Simulation summary

1. Al₂Ag₂Y (space group P4/nmm): GGA-PBEsol volume of the unit cell (10 atoms) 193.6 Å³, volume per atom 19.36 Å³
2. In₃La (space group Pm3̄m): AM05 volume of the unit cell (Z = 1) 105.2 Å³, volume per atom 26.29 Å³
3. Zn₂SbPI₂ (space group Pm): rev-vdW-DF2 volume of the unit cell 184.4 Å³, number of atoms in the cell 6, volume per atom 30.73 Å³
4. Fe₃LaBa₂O₈ (space group P4/mmm): r2SCAN meta-GGA volume of the unit cell 187.6 Å³, number of formula units Z 1